First-principles data

When Cu3TaTeSe3 [#160] is calculated with HSEsol, the net magnetic moment is 0.00 μB per formula unit. When VAu3 [#194] is calculated with MS1 (remark: not the ground state), the net magnetic moment is 2.60 μB per formula unit.